Computed values

## Ba3Ca2Si2N6 [#15], Li_Ca
DD-RSH-CAM results
remark: further charges may be stable
(0/-) thermodynamic transition level above the valence band edge: 0.76 eV
(0/-) thermodynamic transition level below the conduction band edge: 2.35 eV

## ordered Mg0.125Zn0.875Se [#216], V_Se, 16e site (0.63, 0.63, 0.63)
HSE06 results
remark: further charges may be stable
(2+/0) thermodynamic transition level above the valence band edge: 1.65 eV
(2+/0) thermodynamic transition level below the conduction band edge: 0.84 eV

## cubic Sc2O3 [Ia-3], N on O's site next to a vacancy of O
HSE06 results
remark: N_O–v_O(+6) may not be converged
(6+/4+) thermodynamic transition level above the valence band edge: 0.80 eV
(6+/4+) thermodynamic transition level below the conduction band edge: 4.89 eV

## M-type lutetium orthotantalate, V_O, 8f (0.25, 0.47, 0.22)
r2SCAN with HSE06 band edges results
(2+/+) thermodynamic transition level above the valence band edge: 3.53 eV
(2+/+) thermodynamic transition level below the conduction band edge: 2.19 eV
(+/0) thermodynamic transition level above the valence band edge: 3.83 eV
(+/0) thermodynamic transition level below the conduction band edge: 1.89 eV
(0/-) thermodynamic transition level above the valence band edge: 5.09 eV
(0/-) thermodynamic transition level below the conduction band edge: 0.63 eV

## Y2OS2 [#14], Cr_Y, 4e site (0.36, 0.55, 0.25)
r2SCAN with HSE06 band edges results
remark: further charges may be stable
(-/2-) thermodynamic transition level above the valence band edge: 3.51 eV
(-/2-) thermodynamic transition level below the conduction band edge: 0.07 eV

## ordered Bi2Se1.5S1.5 [#26], Sn_Bi, Wyckoff position 2a (0, 0.09, 0)
HSE06 results
remark: further charges may be stable
(+/-) thermodynamic transition level above the valence band edge: 0.67 eV
(+/-) thermodynamic transition level below the conduction band edge: 1.01 eV

## alpha-aluminum trifluoride [#167], V_F
r2SCAN with HSE06 band edges results
(+/0) thermodynamic transition level above the valence band edge: 7.34 eV
(+/0) thermodynamic transition level below the conduction band edge: 3.17 eV
(0/-) thermodynamic transition level above the valence band edge: 8.01 eV
(0/-) thermodynamic transition level below the conduction band edge: 2.50 eV

## elemental silicon (Si), nearest-neighbor Au_Si–Te_Si pair
r²SCAN results
remark: at or just beyond a band edge in HSE06
(2+/+) thermodynamic transition level above the valence band edge: -0.12 eV

## ordered Ga0.875Al0.125Sb [#216], Si_Ga, Wyckoff position 4a (0, 0, 0)
DD-RSH-CAM results
(+/0) thermodynamic transition level above the valence band edge: 1.03 eV
(+/0) thermodynamic transition level below the conduction band edge: 0.00 eV

## K3Ge(OH)S3·H2O [#2], F_O, 2i position, fractional coordinates 0.4, 0.0, 0.29
r2SCAN with HSE06 band edges results
(+/-) thermodynamic transition level above the valence band edge: 2.48 eV
(+/-) thermodynamic transition level below the conduction band edge: 1.79 eV

## Cu2HgGeTe2Se2 [#5], N_Te
HSE06 results
(0/-) thermodynamic transition level above the valence band edge: 0.06 eV
(0/-) thermodynamic transition level below the conduction band edge: 0.36 eV

## Li2MgBr4 [#65], Li_Mg
HSE06 results
remark: further charges may be stable
(0/-) thermodynamic transition level above the valence band edge: 0.66 eV
(0/-) thermodynamic transition level below the conduction band edge: 5.15 eV